formula  symmetry  theory  result
Ca4Sb2Se  #187  PBEsol  unit-cell volume (7 atoms) 237.8 Å³
AlBNAs  #187  PBE+D3(BJ)  unit-cell volume (Z = 1) 59.69 Å³